Q: What does DFT (PBEsol) give for PdZr₂Se₆ (C2/m)?
A: The cell volume is 376.0 Å³ and the number of atoms in the cell is 18.

Task: estimate the DFT (PBEsol) result for AuPd (Fd3̄m).
Answer: cell volume 509.4 Å³ and number of formula units Z 16

Q: What does r2SCAN+D3(BJ)-ATM give for BiLaBa₂O₆ (C2/m)?
A: The cell volume is 338.5 Å³ and the number of formula units Z is 2.

Task: estimate the MACE-MPA-0 (machine-learned potential) result for Zn₃CdMg₂S₆ (P3m1).
Answer: cell volume 211.8 Å³, number of atoms in the cell 12 and volume per atom 17.65 Å³

Q: What does DFT (PBEsol) give for GaAlInAs₂Sb (P1) (remark: doubtful: it relaxed to a cell whose proportions differ from the given one's by over 8%)?
A: The cell volume (Z = 2) is 316.5 Å³.

Task: estimate the DFT (PBEsol) result for Y2AsPO8 (I-4m2).
Answer: cell volume (24 atoms) 300.0 Å³

Task: estimate the DFT (PBEsol) result for silver copper sulfide (AgCuS) (Cmcm).
Answer: cell volume (12 atoms) 211.4 Å³

Q: What does PET-OMat-S (machine-learned potential) give for RuNiF₆ (P312)?
A: The cell volume (8 atoms) is 97.67 Å³.

Q: What does r2SCAN+U give for WMg₃O₅ (C2/m)?
A: The cell volume (Z = 4) is 392.4 Å³ and the volume per atom is 10.90 Å³.

Q: What does PET-OMat-S (machine-learned potential) give for AgAu4Al (P-6m2)?
A: The cell volume (6 atoms) is 105.5 Å³.

Q: What does r2SCAN+rVV10 give for Pt₄SrP₆ (C2/c)?
A: The cell volume is 758.1 Å³ and the number of atoms in the cell is 44.

Task: estimate the PET-OMat-S (machine-learned potential) result for SnCo₂Fe₂Mn₂Si (P4̄m2).
Answer: cell volume 98.77 Å³, number of formula units Z 1 and volume per atom 12.35 Å³